Computed values

Cs5SnAs2P (Pnma)
functional: r²SCAN+rVV10
total moment μ_tot: 0.00 μB per formula unit

B4O3N2 (Fdd2)
functional: r2SCAN
magnetic moment per formula unit: 0.00 μB